Computed values

Formula & Symmetry & Functional & Formation energy [eV per atom] \\
\hline
YScSe$_{3}$ & R3 & r²SCAN+rVV10 & -2.05 \\